Cu3SiSe2S2 (C2) | r2SCAN | average Bader volume of Cu 13.9 Å³ | average Bader volume of Si 7.8 Å³ | average Bader volume of Se 27.1 Å³ | average Bader volume of S 23.8 Å³
ordered Ba2.5Sr0.5As2 (Immm) | r²SCAN+rVV10 | average Bader volume of Ba 34.9 Å³ | average Bader volume of Sr 23.2 Å³ | average Bader volume of As 52.7 Å³
SrCu2GeS4 (C2) | r2SCAN | average Bader volume of Sr 19.3 Å³ | average Bader volume of Cu 15.6 Å³ | average Bader volume of Ge 12.4 Å³ | average Bader volume of S 26.6 Å³
ErPdIn intermetallic (P-62m) | r2SCAN | average Bader volume of Er 16.4 Å³ | average Bader volume of Pd 24.2 Å³ | average Bader volume of In 22.9 Å³
PrCd11 intermetallic (Pm-3m) | r2SCAN | average Bader volume of Pr 24.5 Å³ | average Bader volume of Cd 22.5 Å³
Sc6CoAl3 intermetallic (P21/m) | r2SCAN | average Bader volume of Sc 13.4 Å³ | average Bader volume of Co 28.4 Å³ | average Bader volume of Al 29.5 Å³
Sc6Mo7 intermetallic (R-3m) | r2SCAN | average Bader volume of Sc 13.0 Å³ | average Bader volume of Mo 24.0 Å³
YAu2Al5 intermetallic (Immm) | r2SCAN | average Bader volume of Y 16.6 Å³ | average Bader volume of Au 35.5 Å³ | average Bader volume of Al 12.1 Å³
NaMn(SeO4)2 (C2/m) | r2SCAN | average Bader volume of Na 8.9 Å³ | average Bader volume of Mn 7.8 Å³ | average Bader volume of Se 8.3 Å³ | average Bader volume of O 15.4 Å³
Rh2Ir3S8 (rhodium iridium sulfide) (C2/m) | r2SCAN | average Bader volume of Rh 15.3 Å³ | average Bader volume of Ir 15.1 Å³ | average Bader volume of S 18.1 Å³
La2CuAu3Al4 intermetallic (P-4m2) | r2SCAN | average Bader volume of La 22.2 Å³ | average Bader volume of Cu 20.3 Å³ | average Bader volume of Au 33.1 Å³ | average Bader volume of Al 9.8 Å³
LiCuCO3 (Ibca) | r2SCAN | average Bader volume of Li 3.2 Å³ | average Bader volume of Cu 14.5 Å³ | average Bader volume of C 2.9 Å³ | average Bader volume of O 14.4 Å³
Sc2Ti2Ge2N (I4/mmm) | r2SCAN | average Bader volume of Sc 11.9 Å³ | average Bader volume of Ti 10.3 Å³ | average Bader volume of Ge 29.6 Å³ | average Bader volume of N 11.6 Å³
C13H19ClO4 (P21) | r²SCAN+rVV10 | average Bader volume of C 8.0 Å³ | average Bader volume of H 6.6 Å³ | average Bader volume of O 13.6 Å³ | average Bader volume of Cl 29.8 Å³
TiTaMoRu intermetallic (F-43m) | r2SCAN | average Bader volume of Ti 9.6 Å³ | average Bader volume of Ta 14.7 Å³ | average Bader volume of Mo 18.0 Å³ | average Bader volume of Ru 19.9 Å³
3R-TaS2 (R3m) | r²SCAN+rVV10 | average Bader volume of Ta 12.6 Å³ | average Bader volume of S 23.2 Å³